{"formula": "tetragonal TiTaCN", "sg": "P4/mmm", "case": "(110) surface", "xc": "DFT-r2SCAN", "surface energy per unit area [J m-2]": 1.58}
{"formula": "monoclinic Sr7AuGa16Te16Se16", "sg": "P2", "case": "(10-1) surface", "xc": "DFT-r2SCAN", "surface energy per unit area [J m-2]": 0.22}
{"formula": "TiV2C2", "sg": "Immm", "case": "(010) surface", "xc": "DFT-r2SCAN", "surface energy per unit area [J m-2]": 2.35}
{"formula": "Cd2TeSe", "sg": "I-42d", "case": "(001) surface", "xc": "DFT-r2SCAN", "surface energy per unit area [J m-2]": 0.39}